{"formula": "CoF6Fe", "sg": "P2_1/c", "xc": "DFT-r2SCAN", "magnetic moment [μB/formula unit]": 0.00}
{"formula": "BaHg", "sg": "Pm-3m", "xc": "DFT-r2SCAN", "magnetic moment per formula unit [μB]": 0.00}
{"formula": "Ge3Mn7", "sg": "Cmcm", "xc": "r2SCAN+rVV10", "total magnetic moment per formula unit [μB]": 0.00}
{"formula": "Fe3Co2Mn", "sg": "Cmmm", "xc": "revPBE", "remark": "another spin order may be lower", "total magnetic moment [μB/formula unit]": 12.87}
{"formula": "Cu5MnO4", "sg": "Aea2", "xc": "PBE+U", "remark": "another spin order may be lower", "total magnetic moment [μB per formula unit]": 4.15}
{"formula": "Ta5Se2", "sg": "I4/mmm", "xc": "optB86b-vdW", "total spin moment per formula unit [μB]": 0.00}
{"formula": "antifluorite Be2Si", "xc": "DFT-r2SCAN", "magnetic moment [μB per formula unit]": 0.00}
{"formula": "FeNi8", "sg": "I4/mmm", "xc": "DFT-r2SCAN", "net moment per formula unit [μB]": 8.62}
{"formula": "Co7Mn9", "sg": "Pm-3m", "xc": "DFT-r2SCAN", "magnetic moment [μB/formula unit]": 30.22}
{"formula": "ferberite (FeO4W)", "xc": "revPBE", "remark": "in its own antiferromagnetic order", "total magnetic moment [μB/formula unit]": 0.00}
{"formula": "MgMnO2", "sg": "C2/m", "xc": "DFT-r2SCAN", "magnetic moment [μB per formula unit]": 0.00}
{"formula": "pyroxene CaCoGe2O6", "xc": "r2SCAN+U", "net magnetic moment per formula unit [μB]": 0.00}